DFT results

Task: estimate the r2SCAN+U result for MnFeF5 in Immm, No. 71.
Answer: largest atomic magnetic moment 4.12 μ_B, magnetization 0.00 T and energy of the lowest non-ferromagnetic order relative to the ferromagnetic state -90.9 meV per magnetic atom

Q: What does r²SCAN give for Al2UO6 in C2/m, No. 12?
A: The 2p orbital population per O atom (occupied states) is 4.8 and the occupied O 2p band center relative to the valence band maximum is -2.44 eV.

Q: What does MACE-MPA-0 (machine-learned potential) give for cobalt on the nickel site in Tb2NiAs2 in P63/mmc, No. 194 (sublattice concentration 1/6)?
A: The energy of substitution is 0.64 eV.

Task: estimate the r2SCAN+rVV10 result for a KLaS2 (10-14)/KNdS2 (10-14) stack.
Answer: ideal work of separation (W_sep) 1.03 J m⁻², shortest distance across the interface 2.88 Å and potential step due to the interface dipole -0.142 eV

Q: What does r²SCAN give for Mg2Cd3S2Te3 in Imm2 (remark: without LO-TO splitting)?
A: The highest Γ-point phonon frequency is 339 cm-1.

Q: What does HSE06 with spin-orbit coupling where it matters, at 300 K give for BeSi4C4 in R3m, No. 160?
A: The m*_DOS,h (HSE06) is 1.73 m₀.

Task: estimate the r²SCAN result for W2FePt in I4/mmm, No. 139.
Answer: theoretical energy gap 0.00 eV

Task: estimate the r²SCAN result for a (001)-oriented surface of copper tungstate in P-1, No. 2 (half a plane of O termination above WO2).
Answer: offset of the empty surface band minimum below the bulk CBM 0.51 eV and scalar surface stress ½ Tr f (positive if tensile) 1.1 N/m

Task: estimate the r2SCAN+U result for Ba2MnF6 in P-3m1, No. 164.
Answer: electric field gradient Vzz at Ba -12.2 ×10²¹ V/m², quadrupole asymmetry parameter for barium 0.00, Ba quadrupolar coupling magnitude 69.7 MHz, highest NQR transition frequency for Ba 34.9 MHz, electric field gradient Vzz at Mn 2.84 ×10²¹ V/m² and quadrupole asymmetry parameter for manganese 0.00

Q: What does r2SCAN with HSE06 band edges give for nitrogen on the aluminum site in YAl3N4 in Cm, No. 8 (site at 0.75 0 0.41, multiplicity 2, Wyckoff letter a) (remark: further charges may be stable)?
A: The (-2/-3) level relative to the valence band maximum is 2.84 eV and the (-2/-3) level's depth below the conduction band minimum is 0.87 eV.

Task: estimate the HSE06 result for MgZr2Sn in I4/mmm (remark: without LO-TO splitting).
Answer: highest Γ-point phonon frequency 283 cm-1

Task: estimate the MGGAC result for InGa4PAs4 in R3m (-0.75% biaxial strain in the (0001) plane).
Answer: theoretical energy gap 1.41 eV

Q: What does r²SCAN give for a (110)-oriented surface of Nb6RhPd in Pm-3, No. 200 (half a plane of Nb termination above RhPd)?
A: The E_vac − EF is 4.08 eV.

Q: What does r²SCAN give for Ni6PdPt12 in R-3, No. 148?
A: The electric field gradient Vzz at Ni is -3.00 ×10²¹ V/m², the Ni quadrupolar coupling magnitude is 11.7 MHz, the highest NQR transition frequency for Ni is 6.04 MHz, the electric field gradient Vzz at Pd is -1.10 ×10²¹ V/m² and the quadrupole asymmetry parameter for palladium is 0.00.

Task: estimate the r2SCAN+rVV10 result for TiNb2Se2S4 in R3m, No. 160.
Answer: density of states at the Fermi level 0.33 per eV per atom

Task: estimate the PBEsol result for CsRbH2I4 in I422.
Answer: wavenumber of the lowest-lying optical phonon at the Brillouin zone centre (negative if imaginary) 19.61 cm-1, mean high-frequency relative permittivity 3.438, long-wavelength refractive index n∞ averaged over polarisation directions 1.854 and birefringence (ne − no) -0.266

Q: What does r2SCAN+D4 give for Ca2MgO3 in Immm, No. 71 (under an applied pressure of 3 GPa)?
A: The atomic volume is 12.0 Å³/atom.

Q: What does r2SCAN+U give for Ca4TiO5 in C2/m, No. 12?
A: The atomic volume is 13.9 Å³/atom.

Q: What does r²SCAN give for Ba6Ge2O in P21/c?
A: The energy above the convex hull is 59 meV atom⁻¹, the cohesive energy per atom is 3.53 eV/atom and the density is 4.80 g/cm3.

Q: What does r²SCAN give for ScAu2In in Fm-3m, No. 225?
A: The net magnetic moment μ is 0.00 μB per atom.

Q: What does HSE06 give for FeCl2·2H2O in C2/m, No. 12?
A: The theoretical direct band gap is 3.92 eV.

Task: estimate the r2SCAN+rVV10 result for a Mg (0001)/YGe (001) stack.
Answer: ideal work of separation (W_sep) 1.35 J m⁻², shortest distance across the interface 2.72 Å and contact potential across the interface 0.607 eV

Task: estimate the r²SCAN result for CaScMgIn in F-43m.
Answer: ε″ (interband, 3 eV) 13 and ε″ (interband, 5 eV) 5.3

Task: estimate the PBEsol result for NaLi2Nb3Rh3In3 in Imm2 (remark: doubtful).
Answer: hole effective mass mh* harmonically averaged over directions 0.309 m₀